## a-Cu–Si–P (58 at.% Cu, 28 at.% Si and 14 at.% P)
r2SCAN results
remark: a learned potential made the glass
S_vib(300 K): 3.79 k_B per atom
zero-point energy (ZPE): 37.3 meV atom⁻¹